Computed values

We ran r²SCAN+rVV10 on defect stannite CdIn2Te4 and found that its m_e* is 0.14 m₀. As measured, CdIn2Te4 (I-4) has an electron mass of 0.15 m_e (approximate, nearly independent of composition across the CdIn2Se4-CdIn2Te4 alloys, thermoelectric power). When Pb4CdTe5 (Immm) is calculated with DFT-r2SCAN, the m_e* is 0.17 m₀. When C8H12BrNO3 (P1) is calculated with r²SCAN+rVV10, the m_e* is 5.20 m₀. When NaAg2(HF2)F2 (Fmm2) is calculated with DFT-r2SCAN, the m_e* is 0.55 m₀. We ran r²SCAN+rVV10 on Y2SnCl8 (C2/m) and found that its m_e* is 1.50 m₀. When CdPdCl4 (P21/c) is calculated with r²SCAN+rVV10, the m_e* is 1.70 m₀. We ran r²SCAN+SOC on KTlH2I4 (I422) and found that its m_e* is 0.52 m₀. We ran DFT-r2SCAN on BaB2O4 (Imma) and found that its m_e* is 1.40 m₀. When Li2Po (Fm-3m) is calculated with r²SCAN+rVV10, the m_e* is 0.34 m₀. When CuTi(PO4)2 (P21/m) is calculated with DFT-r2SCAN, the m_e* is 38.00 m₀. We ran TASK on BiSF (P63mc) (on the lattice of BiSeF) and found that its m_e* is 0.54 m₀. When ScGaAlN3 (P-3m1) is calculated with LDA (VWN), the m_e* is 0.36 m₀. When Li3Bi2PuS6 (C2/m) is calculated with DFT-r2SCAN, the m_e* is 7.90 m₀. We ran DFT-r2SCAN on Li2PuF6 (P-31m) and found that its m_e* is 47.00 m₀. When LiAg3HfS4 (P-43m) is calculated with DFT-r2SCAN, the m_e* is 0.36 m₀. We ran r²SCAN+D3(BJ)-ATM on TeSeO4 (C2221) and found that its m_e* is 1.64 m₀. We ran DFT-r2SCAN on Cd2(AsO4)F (C2/c) and found that its m_e* is 0.34 m₀. When LaScO3 (R-3c) is calculated with DFT-PBEsol, the m_e* is 1.10 m₀. We ran DFT-r2SCAN on dolomite CaMgC2O6 and found that its m_e* is 1.66 m₀. We ran DFT-r2SCAN on SrZnO2 (R-3m) and found that its m_e* is 0.58 m₀. When BaSn3Te4 (Cmmm) is calculated with r²SCAN+rVV10, the m_e* is 0.16 m₀. We ran r²SCAN+D3(BJ) on Sr2SOCl2 (C2) and found that its m_e* is 0.85 m₀. We ran DFT-r2SCAN on Pu(PO4)F (Pnma) and found that its m_e* is 9.80 m₀. We ran r²SCAN+rVV10 on C12H8MnN6O5 (P-1) and found that its m_e* is 5.50 m₀.